Computed values

* Nb$_3$RhS$_6$ [P$\bar{1}$]: r2SCAN absorption of a small sphere in water (400 to 700 nm) 16 μm²/μm³, absorption of a small sphere in water (700 to 1350 nm) 6.5 μm²/μm³
* Al$_4$AuRhSr$_2$ [Amm2]: r2SCAN absorption of a small sphere in water (400 to 700 nm) 25 μm²/μm³, absorption of a small sphere in water (700 to 1350 nm) 6.8 μm²/μm³
* Rh3Zn2Ge [P-3m1]: r2SCAN absorption of a small sphere in water (400 to 700 nm) 15 μm²/μm³, absorption of a small sphere in water (700 to 1350 nm) 6.3 μm²/μm³
* GaAg$_3$Y$_2$ [Pmm2]: r2SCAN absorption of a small sphere in water (400 to 700 nm) 28 μm²/μm³, absorption of a small sphere in water (700 to 1350 nm) 5.8 μm²/μm³
* Ca5Ag5Zn2 [C2/m]: r2SCAN absorption of a small sphere in water (400 to 700 nm) 34 μm²/μm³, absorption of a small sphere in water (700 to 1350 nm) 4.3 μm²/μm³
* SnInCa$_4$N$_2$ [Amm2]: r2SCAN absorption of a small sphere in water (400 to 700 nm) 22 μm²/μm³, absorption of a small sphere in water (700 to 1350 nm) 3.9 μm²/μm³
* Co$_2$HfP$_2$ [I4/mmm]: r2SCAN absorption of a small sphere in water (400 to 700 nm) 14 μm²/μm³, absorption of a small sphere in water (700 to 1350 nm) 4.5 μm²/μm³
* Bi$_2$Zr$_6$Mg [P$\bar{6}$2m]: r2SCAN absorption of a small sphere in water (400 to 700 nm) 15 μm²/μm³, absorption of a small sphere in water (700 to 1350 nm) 4.3 μm²/μm³